r2SCAN gives CrFe14Ga (Cmmm) a magnetization of 2.04 T and a spin polarisation P(E_F) of -38 %.